DFT results

| Formula | Symmetry | Functional | Result |
|---|---|---|---|
| lithium metaaluminate (LiAlO<sub>2</sub>) | R3m | PBEsol | volume of the conventional unit cell (hexagonal axes, 12 atoms) 121.0 Å³ |
| CsAgSn3 | I4mm | r2SCAN | volume of the conventional unit cell 308.1 Å³; number of formula units Z 2; volume per atom 30.81 Å³ |
| delta-gallium(II) selenide | - | PET-OMat-S+D3(BJ) (machine-learned potential) | volume of the conventional unit cell 392.6 Å³; number of atoms in the cell 16 |
| Mn2Pd5Ge | P4/mmm | PBE | volume of the conventional unit cell (Z = 1) 120.2 Å³ |
| SrAu9Bi2 | R-3m | r2SCAN | volume of the conventional unit cell (hexagonal axes) 772.6 Å³; number of formula units Z 3; volume per atom 21.46 Å³ |
| tantalum digermanide (TaGe<sub>2</sub>) | P6<sub>2</sub>22 | MACE-MPA-0 (machine-learned potential) | volume of the conventional unit cell (9 atoms) 145.8 Å³; volume per atom 16.20 Å³ |
| Ti<sub>4</sub>Ni<sub>4</sub>In<sub>2</sub>BiSb | I-4 | r²SCAN+rVV10 | volume of the conventional unit cell 414.8 Å³; number of atoms in the cell 24 |
| Cr<sub>5</sub>Ge<sub>3</sub> | I4/mcm | r2SCAN | volume of the conventional unit cell 470.7 Å³; number of formula units Z 4; volume per atom 14.71 Å³ |
| Ni6InGaN | F-43m | vdW-DF3-opt1 | volume of the conventional unit cell 404.5 Å³; number of atoms in the cell 36 |
| AgScSe2 | P-3m1 | r2SCAN | volume of the conventional unit cell (Z = 1) 87.12 Å³ |
| CsAl(SeO<sub>4</sub>)<sub>2</sub> | C2/m | r2SCAN | volume of the conventional unit cell 383.0 Å³; number of atoms in the cell 24 |
| RaCeO<sub>3</sub> | Imma | r2SCAN | volume of the conventional unit cell 355.0 Å³; number of formula units Z 4 |
| Ni<sub>9</sub>Ag<sub>2</sub>AuC<sub>3</sub> | P-3m1 | optPBE-vdW | volume of the conventional unit cell (15 atoms) 172.1 Å³; volume per atom 11.47 Å³ |
| ScTaIr2 | Cmmm, orthorhombic | optB88-vdW | volume of the conventional unit cell 132.2 Å³; number of formula units Z 2 |
| VWSe<sub>3</sub>Te | P3m1 | r²SCAN+D3(BJ) | volume of the conventional unit cell (Z = 1) 129.8 Å³ |
| CoMoIrRh | Pmmm | LDA | volume of the conventional unit cell (4 atoms) 51.73 Å³ |
| AgHg<sub>2</sub>AlS<sub>4</sub> | I-42m | HSE06 | volume of the conventional unit cell 378.2 Å³; number of atoms in the cell 16 |
| BaLaCuThS<sub>5</sub> | Fmmm | r2SCAN | volume of the conventional unit cell 1688 Å³; number of formula units Z 8 |
| Sr2Zr3N5 | R-3m | r2SCAN | volume of the conventional unit cell (hexagonal axes, 30 atoms) 420.0 Å³; volume per atom 14.00 Å³ |
| Hg<sub>4</sub>S<sub>3</sub>Te | Pmn2<sub>1</sub> | optB88-vdW | volume of the conventional unit cell 448.3 Å³; number of formula units Z 2 |
| carbon dioxide (CO<sub>2</sub>) | P6<sub>3</sub>/mmc | PET-OMat-S (machine-learned potential) | volume of the conventional unit cell 127.3 Å³; number of atoms in the cell 12; volume per atom 10.61 Å³ |
| BaYAgTe<sub>3</sub> | Cmcm | PBEsol | volume of the conventional unit cell 742.4 Å³; number of atoms in the cell 24 |
| thorium diboride (ThB<sub>2</sub>) | P6/mmm | r2SCAN | volume of the conventional unit cell (3 atoms) 40.89 Å³ |
| Sr<sub>2</sub>Ni<sub>3</sub>CuSi<sub>2</sub> | P3m1 | r2SCAN | volume of the conventional unit cell 148.5 Å³; number of formula units Z 1; volume per atom 18.56 Å³ |